DFT results

Calculations on intermetallic V6Mo3MnCr2 (space group Cmmm) with SevenNet-0 (machine-learned potential) yield a volume of the conventional unit cell of 320.4 Å³ and a number of atoms in the cell of 24. With r2SCAN+rVV10, we obtain for C4H5O4NS (space group P-1) a volume of the conventional unit cell (Z = 2) of 290.1 Å³. With DFT-r2SCAN, we obtain for intermetallic Sr8RhAu2 (space group C2/m) a volume of the conventional unit cell (Z = 2) of 907.6 Å³. With DFT-r2SCAN, we obtain for the tungsten vanadium nitride W2V5N7 (space group P-6m2) a volume of the conventional unit cell of 127.1 Å³ and a number of atoms in the cell of 14.